Calculated properties

| compound | symmetry | functional | result |
|---|---|---|---|
| intermetallic TaMo₄ | Fmmm, #69 | GGA-PBE | cell volume V 324.7 Å³; number of atoms in the cell 20; volume per atom 16.24 Å³ |
| intermetallic GaAl₂Bi₃ | Imm2, #44 | r²SCAN | unit cell volume (12 atoms) 386.3 Å³ |
| GeTeY | P-3m1, #164 | vdW-DF3-opt2 | unit cell volume 169.4 Å³; number of formula units Z 2 |
| Cu₂SSe₃SiZn | P1, #1 | PET-MAD-S 1.6 (machine-learned potential) | unit-cell volume (8 atoms) 162.3 Å³ |
| Ge₃O₈Si | P2/m, #10 | MACE-MPA-0 (machine-learned potential) | volume of the conventional unit cell 111.5 Å³; number of formula units Z 1 |
| ordered Cd₀.₄Mg₀.₆S₀.₄Te₀.₆ | R3m, #160 | PET-MAD-S 1.6 (machine-learned potential) | volume of the unit cell (hexagonal axes) 895.7 Å³; number of atoms in the cell 30 |
| bismuth chromium oxide Bi₂CrO₆ | I-42m, #121 | r²SCAN+rVV10 | conventional cell volume 264.1 Å³; number of formula units Z 2 |
| low-cristobalite GaO₄P | - | PBE0 | volume of the conventional unit cell (24 atoms) 356.2 Å³ |
| Sb₁₀Te₃ | R-3m, #166 | vdW-DF-C09 | cell volume (hexagonal axes, 39 atoms) 1227 Å³ |
| zinc-blende SiGe | F-43m | WC | cell volume (8 atoms) 174.1 Å³ |
| SbNO | Cc | MACE-MPA-0 (machine-learned potential) | unit cell volume (Z = 4) 275.6 Å³ |
| CdPb₄S₃Se₂ | R3m, #160 | HSE | unit cell volume (hexagonal axes, Z = 3) 789.2 Å³ |